Simulation summary

ZrTe5 (Cm, no. 8) was studied in r2SCAN + SOC, where its valence spin splitting equals 210 meV, its valence spin splitting coefficient α equals 3.3 eV Å, its conduction spin splitting equals 94 meV and its conduction spin splitting coefficient α equals 2.1 eV Å.